Calculated properties

[PBEsol+DMFT] WVS4 (space group Cm), on the lattice of WMoS4: electronic specific heat coefficient C_el/T = 8.010 mJ/(mol K²)
[DFT (r2SCAN)] MgZnSnO4 (space group Imma, No. 74): vibrational contribution to the entropy at 50 K = 5.6 J/(mol K), vibrational contribution to the entropy at 100 K = 25.2 J/(mol K), vibrational contribution to the entropy at 200 K = 74.9 J/(mol K), vibrational contribution to the entropy at 298 K = 121.8 J/(mol K), vibrational contribution to the entropy at 600 K = 226.8 J/(mol K), vibrational contribution to the entropy at 1000 K = 311.5 J/(mol K)
[DFT (r2SCAN)] ScHf2Ru3 (space group P-3m1, No. 164): energy above hull (E_hull) = 0.0 meV/atom, cohesive energy E_c = 6.76 eV atom⁻¹, total DOS at the Fermi energy = 0.27 per eV per atom, unenhanced Sommerfeld coefficient γ = 3.78 mJ/(mol K²), density ρ = 11.73 g cm⁻³, formation energy per atom including spin-orbit coupling = -0.822 eV atom⁻¹
[DFT (r2SCAN)] LiPtCd2 (space group Fm-3m, No. 225): energy above hull (E_hull) = 0.0 meV/atom, cohesive energy E_c = 2.82 eV atom⁻¹, total DOS at the Fermi energy = 0.31 per eV per atom, unenhanced Sommerfeld coefficient γ = 2.88 mJ/(mol K²), density ρ = 10.37 g cm⁻³, formation energy per atom including spin-orbit coupling = -0.455 eV atom⁻¹
[DFT (r2SCAN)] Co–W–B glass (56 at.% Co, 13 at.% W and 31 at.% B) (remark: a learned potential made the glass): phonon entropy at 300 K = 2.79 k_B per atom, zero point energy E_ZP = 56.2 meV/atom
[r2SCAN, harmonic] BiScO4 (space group P2/c): ratio of the frequencies just above and just below the lowest phonon gap in r2SCAN (1 for a gapless spectrum) = 1, ZPVE (r²SCAN) = 64.6 meV/atom, vib. entropy (298 K, r2SCAN) = 115.2 J/(mol K)
[PBEsol+DMFT] CoPtSi4 (space group P4/mmm), at 6 GPa: electronic specific heat coefficient C_el/T = 3.018 mJ/(mol K²)
[DFT (r2SCAN)] Mg8Pt2In (space group C2/m, No. 12): energy above hull (E_hull) = 53 meV/atom, cohesive energy E_c = 2.93 eV atom⁻¹, total DOS at the Fermi energy = 0.32 per eV per atom, unenhanced Sommerfeld coefficient γ = 8.4 mJ/(mol K²), density ρ = 4.97 g cm⁻³, formation energy per atom including spin-orbit coupling = -0.420 eV atom⁻¹
[DFT (r2SCAN)] K2Mg5In3 (space group I4/mmm, No. 139): energy above hull (E_hull) = 8 meV/atom, cohesive energy E_c = 1.89 eV atom⁻¹, total DOS at the Fermi energy = 0.31 per eV per atom, unenhanced Sommerfeld coefficient γ = 7.4 mJ/(mol K²), density ρ = 3.12 g cm⁻³
[DFT (r2SCAN)] Ba5Al5Pb (space group P-6m2, No. 187): energy above hull (E_hull) = 0.0 meV/atom, cohesive energy E_c = 3.25 eV atom⁻¹, total DOS at the Fermi energy = 0.33 per eV per atom, unenhanced Sommerfeld coefficient γ = 8.5 mJ/(mol K²), density ρ = 4.74 g cm⁻³, formation energy per atom including spin-orbit coupling = -0.443 eV atom⁻¹
[DFT (r2SCAN)] La3AlSn3 (space group C2/m, No. 12): energy above hull (E_hull) = 28 meV/atom, cohesive energy E_c = 4.39 eV atom⁻¹, total DOS at the Fermi energy = 0.70 per eV per atom, unenhanced Sommerfeld coefficient γ = 11.55 mJ/(mol K²), density ρ = 6.40 g cm⁻³, formation energy per atom including spin-orbit coupling = -0.796 eV atom⁻¹
[DFT (r2SCAN)] ScAuAl (space group P-62c, No. 190): energy above hull (E_hull) = 0.0 meV/atom, cohesive energy E_c = 4.51 eV atom⁻¹, total DOS at the Fermi energy = 0.40 per eV per atom, unenhanced Sommerfeld coefficient γ = 2.82 mJ/(mol K²), density ρ = 8.09 g cm⁻³, formation energy per atom including spin-orbit coupling = -0.866 eV atom⁻¹